{"compound": "Na7Sr8CaMn8H48", "space_group": "F222", "method": "r²SCAN", "remark": "the magnetic order is undecided", "total spin moment [μB per formula unit]": 15.00}
{"compound": "Mn5In3O14", "space_group": "P31m", "method": "r²SCAN", "remark": "another spin order may be lower", "total magnetic moment [μB per formula unit]": 15.99}
{"compound": "CuZnS4", "space_group": "P21/c", "method": "r²SCAN", "net magnetisation [μB per formula unit]": 0.00}
{"compound": "Ca4BiI5", "space_group": "C2/m", "method": "HSE", "magnetic moment [μB per formula unit]": 0.00}
{"compound": "Rb2PbO3", "space_group": "Cmc21", "method": "HSE06+D3", "magnetic moment [μB per formula unit]": 0.00}
{"compound": "TiNbO4", "space_group": "C2/m", "method": "r2SCAN+D4", "magnetic moment per formula unit [μB]": 0.00}
{"compound": "ZnGa3ON3", "space_group": "Pmn21", "method": "r²SCAN", "net magnetic moment [μB per formula unit]": 0.00}
{"compound": "Ca2AsI", "space_group": "R-3m", "method": "r2SCAN+rVV10", "total magnetic moment [μB per formula unit]": 0.00}
{"compound": "YV5Co3", "space_group": "Pmma", "method": "r²SCAN", "magnetic moment [μB/formula unit]": 2.04}
{"compound": "GeSiO4", "space_group": "I-4", "method": "HSE", "magnetic moment [μB per formula unit]": 0.00}
{"compound": "FeAl6Si2", "space_group": "P-62m", "method": "r²SCAN", "net moment per formula unit [μB]": 0.00}
{"compound": "NaBN", "space_group": "Pma2", "method": "r2SCAN+rVV10", "net moment [μB/formula unit]": 0.00}
{"compound": "Cs2Au2Sb", "space_group": "P-3m1", "method": "r²SCAN", "net magnetic moment [μB per formula unit]": 0.00}
{"compound": "Ba8ZrNb19O36", "space_group": "P4/mmm", "method": "r²SCAN", "total magnetic moment per formula unit [μB]": 0.00}
{"compound": "MnIn2F6", "space_group": "Imma", "method": "r2SCAN+rVV10", "magnetic moment [μB per formula unit]": 0.00}
{"compound": "CrMnSb2O6", "space_group": "R3", "method": "PBE+U", "remark": "another spin order may be lower", "net moment [μB/formula unit]": 7.0}